formula  symmetry  functional  result  experiment
Pt₂Si₃  P6₃/mmc  r2SCAN-L  volume 16.2 Å³/atom  -
ZrIrAl  Amm2  r²SCAN  colour CIELAB (L*) 79; colour CIELAB (a*) 0.00; colour CIELAB (b*) 6; colour CIELAB (C*) 6  -
Na3Sc3ZrS8  R-3m  r²SCAN  electron mass (in the ab plane) 0.76 m_e; electron mass (along c) 1.6 m_e  -
ScAu2  I4/mmm  LDA  lattice constant a 3.477 Å; lattice constant c 8.598 Å  a = 3.508, c = 8.725 Å (MoSi2 type)